When the (0001) Sn₃Ba₂Ge₃ surface (space group P6̄m2) is calculated with DFT (r2SCAN), the specific surface energy is 0.4 J m-2.
We ran vdW-DF2 on W_Nb in Au₂Nb (space group I4/mmm) (substitution level 1/9) (remark: doubtful: it includes the strain energy of another functional's geometry) and found that its substitutional energy is 1.3 eV.